Computed values

formula & symmetry & case & method & remark & result \\
\hline
Ca$_3$GeO & Pnma, no. 62 & holes & HSE06 + SOC & - & maximum S²σ/τ at 600 K 21 ×10¹⁰ W/(m K² s); maximum S²σ/τ at 900 K 40 ×10¹⁰ W/(m K² s) \\
AlAsIn$_2$Se$_3$ & Cm, no. 8 & electrons & r²SCAN + SOC & - & (S²σ/τ)_max at T = 300 K subject to abs(S) ≥ 100 μV/K 1.6 ×10¹⁰ W/(m K² s); (S²σ/τ)_max at T = 600 K subject to abs(S) ≥ 100 μV/K 4.3 ×10¹⁰ W/(m K² s); (S²σ/τ)_max at T = 900 K subject to abs(S) ≥ 100 μV/K 11 ×10¹⁰ W/(m K² s) \\
Ag$_3$S$_2$Se$_2$Ta & Cmm2, no. 35 & holes & HSE06 + SOC & - & (S²σ/τ)_max at T = 300 K subject to abs(S) ≥ 100 μV/K 14 ×10¹⁰ W/(m K² s) \\
As2Se2S & R-3m & electrons & HSE06 + SOC & - & (S²σ/τ)_max at T = 300 K subject to abs(S) ≥ 100 μV/K 5.5 ×10¹⁰ W/(m K² s); (S²σ/τ)_max at T = 600 K subject to abs(S) ≥ 100 μV/K 22 ×10¹⁰ W/(m K² s) \\
CsNdS2 & R-3m & holes & HSE06 & - & (S²σ/τ)_max at T = 300 K subject to abs(S) ≥ 100 μV/K 14 ×10¹⁰ W/(m K² s) \\
Ba$_4$F$_2$O$_3$ & C2/m, no. 12 & electrons & HSE06 + SOC & - & maximum S²σ/τ at 300 K 8.5 ×10¹⁰ W/(m K² s); maximum S²σ/τ at 600 K 21 ×10¹⁰ W/(m K² s); maximum S²σ/τ at 900 K 31 ×10¹⁰ W/(m K² s) \\
PtGeS3 & C2/m & electrons & HSE06 + SOC & - & (S²σ/τ)_max at T = 300 K subject to abs(S) ≥ 100 μV/K 2.5 ×10¹⁰ W/(m K² s); (S²σ/τ)_max at T = 600 K subject to abs(S) ≥ 100 μV/K 7.1 ×10¹⁰ W/(m K² s) \\
Cu$_2$MgSSiTe$_3$ & Cm, no. 8 & electrons & r²SCAN + SOC & - & (S²σ/τ)_max at T = 300 K subject to abs(S) ≥ 100 μV/K 4.3 ×10¹⁰ W/(m K² s); (S²σ/τ)_max at T = 600 K subject to abs(S) ≥ 100 μV/K 23 ×10¹⁰ W/(m K² s) \\
MoO$_6$Sb$_2$ & P$\bar{1}$, no. 2 & holes & HSE06 + SOC & - & maximum S²σ/τ at 300 K 11 ×10¹⁰ W/(m K² s); maximum S²σ/τ at 600 K 18 ×10¹⁰ W/(m K² s); maximum S²σ/τ at 900 K 19 ×10¹⁰ W/(m K² s) \\
DyAsO4 & I41/amd & holes & r²SCAN + SOC & - & maximum S²σ/τ at 300 K 29 ×10¹⁰ W/(m K² s); maximum S²σ/τ at 600 K 52 ×10¹⁰ W/(m K² s); maximum S²σ/τ at 900 K 60 ×10¹⁰ W/(m K² s) \\
Cd$_3$HgS$_4$ & P$\bar{4}$3m, no. 215 & holes & HSE06 + SOC & - & maximum S²σ/τ at 300 K 15 ×10¹⁰ W/(m K² s); maximum S²σ/τ at 600 K 43 ×10¹⁰ W/(m K² s); maximum S²σ/τ at 900 K 77 ×10¹⁰ W/(m K² s) \\
Ag$_2$HgS$_2$Se$_2$Sn & C2, no. 5 & electrons & r²SCAN + SOC & The undoped crystal's own electrons and holes change the coefficient by 10 μV/K or more up to 10¹⁸ per cm³ at 600 K and up to 10¹⁹ at 900 K, and the second set's often at heavier doping and lower temperature too. Those values hang on the gap, and on giving electrons and holes the same relaxation time. r2SCAN usually makes a gap too narrow. HSE06 gives these bands a gap of 0.74 eV & maximum S²σ/τ at 300 K 0.97 ×10¹⁰ W/(m K² s); maximum S²σ/τ at 600 K 2.8 ×10¹⁰ W/(m K² s); maximum S²σ/τ at 900 K 6.1 ×10¹⁰ W/(m K² s) \\
MgBeTe2 & Pmn21 & holes & r²SCAN + SOC & - & (S²σ/τ)_max at T = 300 K subject to abs(S) ≥ 100 μV/K 4.0 ×10¹⁰ W/(m K² s) \\
MgSe$_4$SnZn & I$\bar{4}$, no. 82 & holes & r²SCAN + SOC & - & maximum S²σ/τ at 300 K 9.5 ×10¹⁰ W/(m K² s); maximum S²σ/τ at 600 K 30 ×10¹⁰ W/(m K² s); maximum S²σ/τ at 900 K 50 ×10¹⁰ W/(m K² s) \\
YAlSi & Cmcm & holes & r²SCAN + SOC & The undoped crystal's own electrons and holes change the coefficient by 10 μV/K or more up to 10²¹ per cm³ at 300 K, up to 10²¹ at 600 K and up to 10²¹ at 900 K, and the second set's often at heavier doping and lower temperature too. Those values hang on the overlap, and on giving electrons and holes the same relaxation time. r2SCAN can close a real gap & maximum S²σ/τ at 300 K 0.70 ×10¹⁰ W/(m K² s); maximum S²σ/τ at 600 K 2.0 ×10¹⁰ W/(m K² s); maximum S²σ/τ at 900 K 3.2 ×10¹⁰ W/(m K² s) \\
Bi3InSn2Se8 & C2/m & electrons & r²SCAN + SOC & The undoped crystal's own electrons and holes change the coefficient by 10 μV/K or more up to 10¹⁹ per cm³ at 300 K, up to 10¹⁹ at 600 K and up to 10²⁰ at 900 K, and the second set's often at heavier doping and lower temperature too. Those values hang on the gap, and on giving electrons and holes the same relaxation time. r2SCAN usually makes a gap too narrow. HSE06 gives these bands a gap of 0.08 eV & maximum S²σ/τ at 300 K 2.6 ×10¹⁰ W/(m K² s); maximum S²σ/τ at 600 K 3.8 ×10¹⁰ W/(m K² s); maximum S²σ/τ at 900 K 5.3 ×10¹⁰ W/(m K² s) \\
Ag$_2$SSe$_2$Te & Cc, no. 9 & electrons & r²SCAN + SOC & The undoped crystal's own electrons and holes change the coefficient by 10 μV/K or more up to 10¹⁹ per cm³ at 900 K, and the second set's often at heavier doping and lower temperature too. Those values hang on the gap, and on giving electrons and holes the same relaxation time. r2SCAN usually makes a gap too narrow. HSE06 gives these bands a gap of 1.24 eV & maximum S²σ/τ at 300 K 9.9 ×10¹⁰ W/(m K² s); maximum S²σ/τ at 600 K 25 ×10¹⁰ W/(m K² s); maximum S²σ/τ at 900 K 33 ×10¹⁰ W/(m K² s) \\
Al$_2$AsBi & I$\bar{4}$2d, no. 122 & holes & r²SCAN + SOC & The undoped crystal's own electrons and holes change the coefficient by 10 μV/K or more up to 10¹⁸ per cm³ at 900 K, and the second set's often at heavier doping and lower temperature too. Those values hang on the gap, and on giving electrons and holes the same relaxation time. r2SCAN usually makes a gap too narrow. HSE06 gives these bands a gap of 1.08 eV & (S²σ/τ)_max at T = 300 K subject to abs(S) ≥ 100 μV/K 5.5 ×10¹⁰ W/(m K² s) \\
PtRuSb$_2$Zr$_2$ & I$\bar{4}$2d, no. 122 & holes & r²SCAN + SOC & The undoped crystal's own electrons and holes change the coefficient by 10 μV/K or more up to 10¹⁸ per cm³ at 900 K, and the second set's often at heavier doping and lower temperature too. Those values hang on the gap, and on giving electrons and holes the same relaxation time. HSE06 gives these bands a gap of 1.59 eV & maximum S²σ/τ at 300 K 26 ×10¹⁰ W/(m K² s); maximum S²σ/τ at 600 K 60 ×10¹⁰ W/(m K² s); maximum S²σ/τ at 900 K 80 ×10¹⁰ W/(m K² s) \\
AlSbO4 & Cmmm & electrons & HSE06 + SOC & - & maximum S²σ/τ at 300 K 2.4 ×10¹⁰ W/(m K² s); maximum S²σ/τ at 600 K 6.6 ×10¹⁰ W/(m K² s); maximum S²σ/τ at 900 K 12 ×10¹⁰ W/(m K² s) \\
Ge$_3$La$_2$Zn$_6$ & P$\bar{6}$2m, no. 189 & holes & HSE06 + SOC & - & maximum S²σ/τ at 300 K 10 ×10¹⁰ W/(m K² s); maximum S²σ/τ at 600 K 26 ×10¹⁰ W/(m K² s); maximum S²σ/τ at 900 K 32 ×10¹⁰ W/(m K² s) \\
AuP & Imma & holes & r²SCAN + SOC & The undoped crystal's own electrons and holes change the coefficient by 10 μV/K or more up to 10¹⁸ per cm³ at 600 K and up to 10¹⁹ at 900 K, and the second set's often at heavier doping and lower temperature too. Those values hang on the gap, and on giving electrons and holes the same relaxation time. r2SCAN usually makes a gap too narrow. HSE06 gives these bands a gap of 1.19 eV & maximum S²σ/τ at 300 K 40 ×10¹⁰ W/(m K² s); maximum S²σ/τ at 600 K 78 ×10¹⁰ W/(m K² s); maximum S²σ/τ at 900 K 100 ×10¹⁰ W/(m K² s) \\
La$_2$O$_5$Se$_2$Ti$_2$ & C2/m, no. 12 & holes & r²SCAN + SOC & The undoped crystal's own electrons and holes change the coefficient by 10 μV/K or more up to 10¹⁸ per cm³ at 900 K, and the second set's often at heavier doping and lower temperature too. Those values hang on the gap, and on giving electrons and holes the same relaxation time. r2SCAN usually makes a gap too narrow. HSE06 gives these bands a gap of 1.50 eV & (S²σ/τ)_max at T = 900 K subject to abs(S) ≥ 100 μV/K 15 ×10¹⁰ W/(m K² s) \\
PtS-type OPt & - & electrons & r²SCAN + SOC & The undoped crystal's own electrons and holes change the coefficient by 10 μV/K or more up to 10²⁰ per cm³ at 300 K, up to 10²¹ at 600 K and up to 10²¹ at 900 K, and the second set's often at heavier doping and lower temperature too. Those values, of which some even have their sign reversed, hang on the overlap, and on giving electrons and holes the same relaxation time. r2SCAN can close a real gap & maximum S²σ/τ at 300 K 6.4 ×10¹⁰ W/(m K² s); maximum S²σ/τ at 600 K 21 ×10¹⁰ W/(m K² s); maximum S²σ/τ at 900 K 21 ×10¹⁰ W/(m K² s) \\
orthorhombic SiSr$_2$ & Pnma, no. 62 & electrons & r²SCAN + SOC & The undoped crystal's own electrons and holes change the coefficient by 10 μV/K or more up to 10¹⁹ per cm³ at 900 K, and the second set's often at heavier doping and lower temperature too. Those values hang on the gap, and on giving electrons and holes the same relaxation time. r2SCAN usually makes a gap too narrow & maximum S²σ/τ at 600 K 22 ×10¹⁰ W/(m K² s); maximum S²σ/τ at 900 K 35 ×10¹⁰ W/(m K² s) \\
AgGaOS & P2$_1$/c, no. 14 & electrons & HSE06 + SOC & - & maximum S²σ/τ at 600 K 8.9 ×10¹⁰ W/(m K² s); maximum S²σ/τ at 900 K 18 ×10¹⁰ W/(m K² s) \\
AlH$_2$Na$_3$O$_9$P$_2$ & C2/m, no. 12 & holes & r²SCAN + SOC & The holes are so heavy that they may hop rather than move in bands, which the calculation assumes & maximum S²σ/τ at 300 K 1.2 ×10¹⁰ W/(m K² s); maximum S²σ/τ at 600 K 0.82 ×10¹⁰ W/(m K² s); maximum S²σ/τ at 900 K 1.1 ×10¹⁰ W/(m K² s) \\
STeZn$_2$ & P$\bar{4}$m2, no. 115 & holes & r²SCAN + SOC & - & maximum S²σ/τ at 300 K 11 ×10¹⁰ W/(m K² s); maximum S²σ/τ at 600 K 45 ×10¹⁰ W/(m K² s); maximum S²σ/τ at 900 K 80 ×10¹⁰ W/(m K² s) \\
CdGeSr & Pnma, no. 62 & electrons & r²SCAN + SOC & The undoped crystal's own electrons and holes change the coefficient by 10 μV/K or more up to 10²⁰ per cm³ at 300 K, up to 10²⁰ at 600 K and up to 10²¹ at 900 K, and the second set's often at heavier doping and lower temperature too. Those values hang on the overlap, and on giving electrons and holes the same relaxation time. r2SCAN can close a real gap. HSE06 gives these bands no gap & maximum S²σ/τ at 300 K 11 ×10¹⁰ W/(m K² s); maximum S²σ/τ at 600 K 32 ×10¹⁰ W/(m K² s); maximum S²σ/τ at 900 K 49 ×10¹⁰ W/(m K² s) \\
As$_2$Ca$_2$Mg & Cmc2$_1$, no. 36 & holes & r²SCAN + SOC & - & maximum S²σ/τ at 300 K 5.5 ×10¹⁰ W/(m K² s); maximum S²σ/τ at 600 K 18 ×10¹⁰ W/(m K² s); maximum S²σ/τ at 900 K 32 ×10¹⁰ W/(m K² s) \\
BaAu2GeSe2S2 & C2 & holes & r²SCAN + SOC & The undoped crystal's own electrons and holes change the coefficient by 10 μV/K or more up to 10¹⁸ per cm³ at 900 K, and the second set's often at heavier doping and lower temperature too. Those values hang on the gap, and on giving electrons and holes the same relaxation time. r2SCAN usually makes a gap too narrow. HSE06 gives these bands a gap of 1.38 eV & maximum S²σ/τ at 300 K 3.8 ×10¹⁰ W/(m K² s); maximum S²σ/τ at 600 K 9.6 ×10¹⁰ W/(m K² s); maximum S²σ/τ at 900 K 16 ×10¹⁰ W/(m K² s) \\
orthorhombic perovskite KNbO$_3$ & - & electrons & HSE06 + SOC & - & (S²σ/τ)_max at T = 300 K subject to abs(S) ≥ 100 μV/K 3.6 ×10¹⁰ W/(m K² s) \\